Simulation summary

formula  symmetry  theory  largest longitudinal piezoelectric stress constant [C m⁻²]  maximum longitudinal piezoelectric strain constant [pC/N]  highest shear-mode piezoelectric charge coefficient [pC/N]  absolute value of the hydrostatic piezoelectric charge coefficient [pC/N]  maximum longitudinal piezoelectric voltage coefficient g33* [mV m/N]  maximum piezoelectric coupling k² for the thickness mode [%]
RbLiMoO4  Cc  DFT (r2SCAN)  0.34  11.6  21.7  3.3  224  6.1
Y6FeSi2S14  P3  r2SCAN and HSE06  1.98  60.4  66.4  12.1  190  22.1
IrSbTe  #198  DFT (r2SCAN)  0.16  1.1  1.8  0.0  5.1  0.1
BaAg₂SiTeSe₃  #1  r2SCAN+rVV10 and r2SCAN  0.31  8.6  16.9  5.3  68.4  1.5
AgZn2InTe4  I-42m  r2SCAN+rVV10 and r2SCAN  0.00  0.1  0.2  0.0  0.9  0.0
Mg₂HgZn₂Se₅  #119  r2SCAN+rVV10 and r2SCAN  0.31  5.6  11.8  0.0  58.6  1.1
Ga₅As₃Se₃  #25  r2SCAN+rVV10 and r2SCAN  0.25  2.6  5.3  1.2  23.2  0.5
Ag₂GeO₃  #36  DFT (r2SCAN)  1.69  27.0  31.3  7.0  121  13.8